Computed values

r2SCAN predicts that Ga<sub>3</sub>Pd<sub>12</sub>V (No. 123) has an average volume per atom of 14.6 A^3/atom. r2SCAN predicts that Zn<sub>3</sub>TiSc<sub>2</sub> (No. 123) has a compression modulus of 91 GPa. r2SCAN predicts that beta-TaNO ((010)-plane biaxial strain: +1.6%, cell clamped out of plane) has a lowest zone-centre optic mode frequency (negative when imaginary) of 122.2 cm-1, a direction-averaged optical dielectric constant of 7.864 and a mean long-wavelength refractive index of 2.804. r2SCAN gives USc<sub>2</sub>Li<sub>3</sub>Se<sub>6</sub> (No. 12) an electron effective mass m* of 0.55 m_e. PBEsol gives a 2D sheet of NaC<sub>12</sub> a density of states N(E) averaged over approximately E<sub>F</sub> ± 0.2 eV of 0.200 states/eV per atom. r2SCAN gives Sn<sub>2</sub>InY<sub>2</sub> (No. 127) a L* (CIELAB colour) of 77, an a* (CIELAB colour) of 1, a CIELAB b* (+ yellow, − blue) of -5 and a CIELAB chroma of 5. vdW-DF2 predicts that MAX-phase niobium gallium carbide has a lowest zone-centre optic mode frequency (negative when imaginary) of 72.09 cm-1. r2SCAN0 predicts that BaMo2O4 (Imma) has a net magnetic moment μ of 0.00 Bohr magnetons per atom. r2SCAN predicts that europium-151 Mössbauer spectra of InPtEu (No. 62) has a Eu isomer shift relative to EuF<sub>3</sub> of -6.4 mm/s, a quadrupole coupling eQV_zz at the Eu site of 8.74 mm/s, an EFG tensor eigenvalue V<sub>zz</sub> for Eu of 6.95 ×10²¹ V/m² and a (V<sub>xx</sub> − V<sub>yy</sub>)/V<sub>zz</sub> at the Eu site of 0.05. r2SCAN predicts that In<sub>4</sub>Co (No. 229) has a maximum local magnetic moment of 1.29 μ_B, a μ<sub>0M</sub> of 0.13 T, an absolute spin polarisation at the Fermi level of 1 % and a magnetic energy difference ΔE = E<sub>other</sub> − E<sub>FM</sub> (lowest-energy other order) of 116 meV per magnetic atom. r2SCAN predicts that Pu<sub>2</sub>PdNaS<sub>4</sub> (No. 63) has a density of states at the Fermi level of 0.65 per eV per atom. r2SCAN+D3(BJ)-ATM predicts that Sr6Ca2N4Se (R3m) has a mixing energy relative to Ca<sub>8</sub>N<sub>4</sub>Se and Sr<sub>8</sub>N<sub>4</sub>Se in the F-43m structure of -1.563 meV per atom. r2SCAN predicts that GaIr<sub>2</sub>Y<sub>4</sub> (No. 166) has a ρλ figure of merit along the worst transport axis of 18.8 ×10⁻¹⁶ Ω m². HSE06 predicts that Ag<sub>4</sub>Pt<sub>4</sub>ScY<sub>3</sub> (No. 8) (uniaxial [100] strain of +2.4%) has a density of states N(E) averaged over approximately E<sub>F</sub> ± 0.4 eV of 0.394 states/eV per atom, a strain energy per atom of 2.537 meV per atom and a σ (uniaxial, tension positive) of 1.826 GPa. Meep, on r2SCAN gives spinel zinc chromite (gap: own, wavelength: 263, period: 136, width: 41, height: 204) an extinction ratio of the wire-grid polariser at a wavelength of 263 nm of 8.9 dB and a WGP transmission T (λ = 263 nm) of 47 %. r2SCAN+rVV10 gives F-43m BeSe(110) on top of F-43m TmNiSb(110) a work of separation of 0.716 J/m2, a shortest nearest-neighbour distance across the interface of 2.38 Å and an interfacial dipole energy of 0.861 eV. LDA predicts that SnMgCl<sub>6</sub> (No. 148) (remark: doubtful: it includes the strain energy of another functional's geometry) has an E<sub>f</sub> of -1.43 eV atom⁻¹. r2SCAN with HSE06 band edges gives Mg on In's site in Ba2InGaO5 (Imma) (remark: further charges may be stable) a ZPL of the conduction-band-to-defect transition (initial charge state 0) of 2.39 eV, a reorganization energy for electron capture by the q = 0 defect of 0.90 eV, a ⟨ħω⟩ (e⁻ capture, initial q = 0) of 47 meV, a lower-bound Huang-Rhys factor for capture of an electron by the defect with charge 0 of 19.0, a classical barrier for nonradiative electron capture in the 0 charge state of 0.61 eV and a PL band maximum ħω_max for radiative capture of a CBM electron in charge state 0 of 1.49 eV. LDA (VWN) predicts that TiCoSi (Pnma) (-2% uniaxial strain along [100]) has a density of states N(E) averaged over approximately E<sub>F</sub> ± 0.4 eV of 0.779 states/eV per atom. r2SCAN gives RhBO3 (R-3c) a calculated density of 5.96 g cm⁻³, an energy relative to the most stable decomposition products of -39 meV per atom and an E<sub>coh</sub> of 5.79 eV atom⁻¹. PBEsol predicts that a neutral Pd vacancy (next to 4 Nb and 8 Pd) in Nb4Pd5 (I4/mmm) (27-atom cell) has a density of states N(E) averaged over approximately E<sub>F</sub> ± 0.4 eV of 0.858 states/eV per atom. r2SCAN with HSE06 band edges predicts that a F dopant on an O site in akimotoite (magnesium metasilicate) (No. 148) has a zero-phonon transition energy for hole capture by the q = -1 defect of 6.42 eV, a reorganization energy for hole capture by the q = -1 defect of 2.73 eV, a mean phonon energy ħω for hole capture at q = -1 of 60 meV, a lower bound on the Huang–Rhys factor S for hole capture in charge state -1 of 45.5, a classical activation barrier to radiationless hole capture at a centre of charge -1 of 1.25 eV and a vertical emission energy for radiative hole capture by the -1 state of 3.69 eV. r2SCAN+U predicts that FeF3 (Fd-3m) has a valence-band separation E<sub>v1</sub> − E<sub>v2</sub> within the VBM spin channel of 0.20 eV. HISS gives silicon ditelluride (SiTe<sub>2</sub>) (No. 205) a density of states N(E) averaged over approximately E<sub>F</sub> ± 0.4 eV of 0.433 states/eV per atom. r2SCAN with HSE06 band edges predicts that a Ba dopant on a K site in KH<sub>4</sub>F<sub>5</sub> (No. 88) (growth conditions most conducive to defect formation) has an E<sub>form</sub> at the VBM (q = +1) of -4.56 eV and an E<sub>form</sub> at the VBM (q = 0) of 4.07 eV. M06-2X gives a B dopant on a C site in 3R β-CuCNS (No. 160) (site fraction 1/13) (remark: doubtful) a computed widest band gap in the vicinity of the Fermi level of 3.951 eV, a computed HOMO-LUMO energy gap ΔE<sub>HL</sub> of 3.951 eV and a M<sub>tot</sub> per cell of 1 μ_B. In experiments on CuCNS (β, R3m), the optical gap is 3.6 eV (p-type, absorption edge at 345 nm, diffuse reflectance). r2SCAN+rVV10 predicts that CuFr<sub>2</sub>BrCl<sub>6</sub> (No. 139) has an electron effective mass m* of 0.46 m_e. r2SCAN gives a (11-20) slab of magnesium sulfide (MgS) (No. 160) (MgS termination above MgS, from the bulk band edges) a surface IP of 6.82 eV. r2SCAN+rVV10 gives AgLaSb<sub>2</sub> (No. 129) a real part of the dielectric function at 633 nm of 7.1 and an imaginary relative permittivity (2nk) at 633 nm of 14. r2SCAN gives YLi<sub>2</sub>NaCl<sub>6</sub> (No. 146) a closest Li–Cl contact distance of 2.48 Å, a closest Y–Cl contact distance of 2.64 Å and a closest Na–Cl contact distance of 2.73 Å. r2SCAN+rVV10 predicts that P-6m2 ZrTe(10-10) on top of P2<sub>1</sub>/m HfS<sub>3</sub>(001) has a shortest nearest-neighbour distance across the interface of 3.64 Å and an interfacial dipole energy of -0.15 eV. r2SCAN gives Hg2Tl6Sb (P-62m) a DOS(E<sub>F</sub>) (with SOC) of 0.28 per eV per atom.